Simulation summary

SiB0.833C1.583N0.75 glass (mass density 3.048 g cm⁻³) was studied in r2SCAN+rVV10 (remark: a learned potential made the glass), where its calculated pressure equals 7.7 GPa.